Calculated properties

DFT-r2SCAN run on monoclinic IrVO₅ (C2/c), (0 0 1)-oriented surface, half a layer of Ir termination above O finished: Ir surface-atom displacement along the outward normal, referenced to the slab center = -0.58 Å
DFT-r2SCAN run on tetragonal DyFe₂Ge₂ (I4/mmm), (1 0 3)-oriented surface, Fe termination above Ge finished: Fe surface-atom displacement along the outward normal, referenced to the slab center = -0.47 Å
DFT-r2SCAN run on orthorhombic Y₂Pt (Pnma), (1 0 0)-oriented surface, Y termination above Y and Pt finished: Y surface-atom displacement along the outward normal, referenced to the slab center = -0.36 Å
DFT-r2SCAN run on tetragonal Cu₂Te₂O₅Cl₂ (P-4), (1 1 0)-oriented surface, O termination above Cl finished: O surface-atom displacement along the outward normal, referenced to the slab center = -0.05 Å
r2SCAN+rVV10 run on orthorhombic ordered LaAs₀.₂₅P₀.₇₅ (Cmmm), (2 0 1)-oriented surface, La₄AsP₃ termination above La₄AsP₃ finished: La surface-atom displacement along the outward normal, referenced to the slab center = -0.08 Å, P surface-atom displacement along the outward normal, referenced to the slab center = -0.07 Å, As surface-atom displacement along the outward normal, referenced to the slab center = 0.02 Å
DFT-r2SCAN run on monoclinic La₂SiO₅ (P2₁/c), (1 0 -1)-oriented surface, O termination above 2 O finished: O surface-atom displacement along the outward normal, referenced to the slab center = -0.06 Å
DFT-r2SCAN run on tetragonal Ti₂VIn (P4/mmm), (1 0 0)-oriented surface, half a layer of Ti termination above VIn finished: Ti surface-atom displacement along the outward normal, referenced to the slab center = -0.23 Å
DFT-r2SCAN run on tetragonal Pt₅InSi (P4/mmm), (1 1 2)-oriented surface, 2 Pt termination above PtInSi finished: Pt surface-atom displacement along the outward normal, referenced to the slab center = -0.12 Å
r2SCAN+rVV10 run on CsTbSiS4 (P212121), (001) surface, ending in Cs over S finished: Cs surface-atom displacement along the outward normal, referenced to the slab center = -0.18 Å
DFT-r2SCAN run on tetragonal CaRh₂P₂ (I4/mmm), (1 0 1)-oriented surface, P termination above Rh finished: P surface-atom displacement along the outward normal, referenced to the slab center = 0.04 Å
r2SCAN+U run on NiC2O4 (P21/c), (001) surface, ending in O over O and C finished: O surface-atom displacement along the outward normal, referenced to the slab center = -0.01 Å
DFT-r2SCAN run on rhombohedral ordered Y₂Mg₀.₅Zn₀.₅Ag (R-3m), (10-11)-oriented surface, half a layer of Mg termination above Y finished: Mg surface-atom displacement along the outward normal, referenced to the slab center = -0.01 Å
DFT-r2SCAN run on cubic ScN, (2 1 0)-oriented surface, ScN termination above ScN finished: Sc surface-atom displacement along the outward normal, referenced to the slab center = -0.11 Å, N surface-atom displacement along the outward normal, referenced to the slab center = -0.09 Å
r2SCAN+rVV10 run on Cu-MOF-74 (C₈H₂Cu₂O₆), (02-21)-oriented surface, O termination above 2 O (out of HCO₂), HC (out of HCO₂) and Cu finished: O surface-atom displacement along the outward normal, referenced to the slab center = 0.41 Å
r2SCAN+U run on KNiPO4·H2O (Pmn21), (010) surface, ending in K over O finished: K surface-atom displacement along the outward normal, referenced to the slab center = -0.31 Å
DFT-r2SCAN run on triclinic Eu₂Co(SO₄)₂(TeO₃)₂ (P-1), (0 1 0)-oriented surface, 2 O termination above O finished: O surface-atom displacement along the outward normal, referenced to the slab center = -0.03 Å
r2SCAN+U run on monoclinic Ca₂BiFeO₆ (C2/m), (1 1 1)-oriented surface, O termination above O and O finished: O surface-atom displacement along the outward normal, referenced to the slab center = -0.20 Å
DFT-r2SCAN run on orthorhombic CaMgSi (Pnma), (1 0 0)-oriented surface, Ca termination above Mg finished: Ca surface-atom displacement along the outward normal, referenced to the slab center = -0.25 Å
DFT-r2SCAN run on L12 Pt3Ag (Pm-3m), (110) surface, ending in half a plane of Pt over PtAg finished: Pt surface-atom displacement along the outward normal, referenced to the slab center = -0.29 Å
DFT-r2SCAN run on B2 ErAu, (1 0 0)-oriented surface, half a layer of Au termination above Er finished: Au surface-atom displacement along the outward normal, referenced to the slab center = -0.28 Å
r2SCAN+U run on calcite-type CrBO₃, (10-14)-oriented surface, O termination above CrBO finished: O surface-atom displacement along the outward normal, referenced to the slab center = -0.04 Å
DFT-r2SCAN run on Ca2LaRh (Cmcm), (010) surface, ending in La over 2 Ca finished: La surface-atom displacement along the outward normal, referenced to the slab center = -0.01 Å
DFT-r2SCAN run on orthorhombic BaCu₂P₄ (Fddd), (0 1 0)-oriented surface, 2 P termination above BaCu₂ finished: P surface-atom displacement along the outward normal, referenced to the slab center = 0.04 Å
r2SCAN+rVV10 run on rhombohedral Sn₄As₃ (R-3m), (10-14)-oriented surface, Sn termination above As finished: Sn surface-atom displacement along the outward normal, referenced to the slab center = -0.34 Å